When Tl2AgCo3F12 (R-3m) is calculated with r²SCAN+U, the magnetization is 0.18 T.